Computed values

Crystal & Space group & Case & Functional & Remark & Result \\
\hline
B3 AlAs & - & V_As-Te_As & HSE06 & the host may rearrange around Te_As–v_As(-1); Te_As–v_As can rearrange into a lower defect & binding energy (positive if they attract) (Fermi level at the conduction band's bottom) 0.98 eV \\
monoclinic ZrO2 & P21/c & Nb_Zr-C_O & r²SCAN & C_O–Nb_Zr(+7) may not be converged; C_O(+6) may not be converged & binding energy (positive if they attract) (C_O(+6) + Nb_Zr(+1) → C_O–Nb_Zr(+7)) -0.84 eV \\
β-Ga2O3 & C2/m & Fe on Ga's site next to Mg on Ga's site & HSE06 & - & binding energy (positive if they attract) (Fe_Ga(+1) + Mg_Ga(0) → Fe_Ga–Mg_Ga(+1)) 0.45 eV; binding energy (positive if they attract) (Fe_Ga(0) + Mg_Ga(0) → Fe_Ga–Mg_Ga(0)) 0.44 eV; binding energy (positive if they attract) (Fe_Ga(0) + Mg_Ga(-1) → Fe_Ga–Mg_Ga(-1)) 0.04 eV \\
4H-SiC & P63mc & Mg_Si-Mg_Si & r²SCAN & Mg_Si–Mg_Si can rearrange into a lower defect & binding energy (positive if they attract) (Mg_Si(0) + Mg_Si(+1) → Mg_Si–Mg_Si(+1)) 0.05 eV; binding energy (positive if they attract) (Mg_Si(0) + Mg_Si(0) → Mg_Si–Mg_Si(0)) 0.06 eV; binding energy (positive if they attract) (Mg_Si(-1) + Mg_Si(0) → Mg_Si–Mg_Si(-1)) 0.09 eV; binding energy (positive if they attract) (Mg_Si(-1) + Mg_Si(-1) → Mg_Si–Mg_Si(-2)) -0.21 eV; binding energy (positive if they attract) (Mg_Si(-2) + Mg_Si(-1) → Mg_Si–Mg_Si(-3)) -0.55 eV \\
wurtzite GaN & - & V_Ga-Cd_Ga & HSE06 & Cd_Ga–v_Ga can rearrange into a lower defect & binding energy (positive if they attract) (Cd_Ga(-1) + v_Ga(-1) → Cd_Ga–v_Ga(-2)) -0.22 eV; binding energy (positive if they attract) (Cd_Ga(-1) + v_Ga(-2) → Cd_Ga–v_Ga(-3)) -0.54 eV \\
hafnon (HfSiO4) & - & H_i-V_Hf & PBE0 & v_Hf(-4) may not be converged & binding energy (positive if they attract) (v_Hf(-4) + H_i(+1) → v_Hf–H_i(-3)) 3.15 eV \\
wurtzite ZnO & - & Mg_Zn-Al_Zn & HSE06 & - & binding energy (positive if they attract) (Al_Zn(+1) + Mg_Zn(0) → Al_Zn–Mg_Zn(+1)) 0.00 eV \\
2H-WS2 & - & H_i-O_S & HSE06 & - & binding energy (positive if they attract) (O_S(0) + H_i(+1) → O_S–H_i(+1)) 0.81 eV; binding energy (positive if they attract) (O_S(0) + H_i(0) → O_S–H_i(0)) 0.61 eV \\
α-Ge & - & V_Ge-Al_Ge & r²SCAN & - & binding energy (positive if they attract) (Al_Ge(-1) + v_Ge(-2) → Al_Ge–v_Ge(-3)) 0.53 eV \\
periclase (MgO) & - & V_O-Li_Mg & PBE0 & - & binding energy (positive if they attract) (Li_Mg(-1) + v_O(+2) → Li_Mg–v_O(+1)) 1.40 eV; binding energy (positive if they attract) (Li_Mg(-1) + v_O(+1) → Li_Mg–v_O(0)) 0.72 eV; binding energy (positive if they attract) (Li_Mg(-1) + v_O(0) → Li_Mg–v_O(-1)) 0.04 eV \\
monoclinic HfO2 & - & N_O-Ca_Hf & HSE06 & the host may rearrange around N_O(+3) & binding energy (positive if they attract) (Ca_Hf(-2) + N_O(+3) → Ca_Hf–N_O(+1)) 2.29 eV \\
rutile SnO2 & - & V_O-In_Sn & HSE06 & - & binding energy (positive if they attract) (Fermi level at the valence band's top) 0.43 eV; binding energy (positive if they attract) (Fermi level at mid-gap) 1.23 eV; binding energy (positive if they attract) (Fermi level at the conduction band's bottom) 0.42 eV; binding energy (positive if they attract) (between neutral defects) 2.73 eV \\
zinc-blende Si0.5Ge0.5 & F-43m & V_Si-V_Ge, atomically ordered alloy & HSE06 & v_Ge–v_Si can rearrange into a lower defect; v_Ge(-2) can rearrange into a lower defect & binding energy (positive if they attract) (v_Ge(-2) + v_Si(-1) → v_Ge–v_Si(-3)) 1.57 eV \\
CuAu-I ordered In0.5Ga0.5As & - & Zn_Ga-Zn_Ga, atomically ordered alloy & HSE06 & - & binding energy (positive if they attract) (Zn_Ga(-1) + Zn_Ga(-1) → Zn_Ga–Zn_Ga(-2)) -0.29 eV \\
diamond cubic Si & Fd-3m & vacancy of Si next to interstitial Li & HSE06 & the atom fills the vacancy; the host may rearrange around v_Si(-2) & binding energy (positive if they attract) (Fermi level at the conduction band's bottom) 1.51 eV \\
bixbyite In2O3 & Ia-3 & Zn_In-Sn_In & HSE06 & - & binding energy (positive if they attract) (Sn_In(+1) + Zn_In(0) → Sn_In–Zn_In(+1)) 0.16 eV; binding energy (positive if they attract) (Sn_In(+1) + Zn_In(-1) → Sn_In–Zn_In(0)) 0.47 eV \\
hexagonal La2O3 & P-3m1 & V_La-Ge_La & r²SCAN & Ge_La–v_La can rearrange into a lower defect & binding energy (positive if they attract) (Ge_La(+1) + v_La(-3) → Ge_La–v_La(-2)) 0.93 eV \\
sinoite (Si2N2O) & - & V_Si-V_O & HSE06 & the host may rearrange around v_Si(-2); v_Si can rearrange into a lower defect & binding energy (positive if they attract) (v_O(0) + v_Si(-2) → v_O–v_Si(-2)) 2.97 eV \\
alpha-Al2O3 & R-3c & Ge on Al's site next to N on O's site & HSE06 & - & binding energy (positive if they attract) (Fermi level at mid-gap) 1.37 eV; binding energy (positive if they attract) (between neutral defects) 4.38 eV \\
zinc-blende GaAs & F-43m & Sn_Ga-S_As & HSE06 & - & binding energy (positive if they attract) (Fermi level at the valence band's top) -0.48 eV; binding energy (positive if they attract) (Fermi level at mid-gap) -0.48 eV; binding energy (positive if they attract) (Fermi level at the conduction band's bottom) 0.47 eV; binding energy (positive if they attract) (between neutral defects) 0.47 eV \\